First-principles data

MS-B86bl run on CdSn2HgSe4 in P2/m finished: electronic density of states near the Fermi level (within about 0.2 eV) = 0.260 states/eV per atom
r²SCAN run on PdHf2Cr in Fm-3m, No. 225 finished: electronic density of states near the Fermi level (within about 0.2 eV) = 0.592 states/eV per atom, polycrystalline shear modulus in the Voigt-Reuss-Hill approximation = 62.00 GPa, VRH-averaged elastic modulus E = 165.3 GPa, second-order elastic constant C11 = 273.0 GPa, second-order elastic constant C12 = 110.8 GPa, second-order elastic constant C44 = 51.74 GPa
LDA run on Ru2Si3 in I4/mmm, on the lattice of Ru2Al3 finished: electronic density of states near the Fermi level (within about 0.2 eV) = 0.878 states/eV per atom
HSE run on Al3Zn2 in P-3m1, No. 164 finished: electronic density of states near the Fermi level (within about 0.2 eV) = 0.348 states/eV per atom
vdW-DF-cx run on GaCuMg4 in I422, No. 97, (110) biaxial strain, ε = +1.6% finished: electronic density of states near the Fermi level (within about 0.2 eV) = 0.360 states/eV per atom, average in-plane stress (tensile positive) = 1.562 GPa
TPSS run on IrCrTa2 in P4/mmm, No. 123, at a pressure of 16 GPa finished: electronic density of states near the Fermi level (within about 0.2 eV) = 0.615 states/eV per atom, ⟨vF⟩ = 4.074 10⁵ m/s
AM05 run on RhInTe2 in R-3m, No. 166 finished: electronic density of states near the Fermi level (within about 0.2 eV) = 0.558 states/eV per atom, ⟨vF⟩ = 4.755 10⁵ m/s
HSE run on B19 TiPd in Pmma, +1% uniaxial strain along [001], other dimensions held finished: electronic density of states near the Fermi level (within about 0.2 eV) = 0.778 states/eV per atom, ⟨vF⟩ = 3.892 10⁵ m/s, ΔE vs. the undeformed cell = 1.227 meV per atom, tension-positive uniaxial stress = 2.604 GPa
HSEsol run on orthorhombic NiGe in Pnma, +1% uniaxial strain along [001] finished: electronic density of states near the Fermi level (within about 0.2 eV) = 0.195 states/eV per atom, ΔE vs. the undeformed cell = 0.413 meV per atom, tension-positive uniaxial stress = 1.255 GPa
GGA-PBEsol run on VWMo2Si8 in Cmm2, (010) surface, 7.8 Å film finished: electronic density of states near the Fermi level (within about 0.2 eV) = 0.597 states/eV per atom
r²SCAN run on PtBiS in P213, (001) surface, 12.6 Å film finished: electronic density of states near the Fermi level (within about 0.2 eV) = 0.238 states/eV per atom
LDA (VWN) run on SnGaFe in F-43m, No. 216 (remark: not the ground state; doubtful) finished: electronic density of states near the Fermi level (within about 0.2 eV) = 0.942 states/eV per atom, ⟨vF⟩ = 3.973 10⁵ m/s
HSE12+SOC run on Ti3ZrC4 in P-6m2, on the lattice of Hf3ZrC4 finished: electronic density of states near the Fermi level (within about 0.2 eV) = 0.192 states/eV per atom
r²SCAN run on TiV4C5 in R-3m, No. 166 finished: electronic density of states near the Fermi level (within about 0.2 eV) = 0.397 states/eV per atom
LDA run on AlScGe (100) surface in C2/m, No. 12, 16.4 Å thick film finished: electronic density of states near the Fermi level (within about 0.2 eV) = 0.515 states/eV per atom
HSE run on SnCuZr in P63mc, No. 186, (0001) biaxial strain, ε = +1.5% (remark: doubtful) finished: electronic density of states near the Fermi level (within about 0.2 eV) = 0.368 states/eV per atom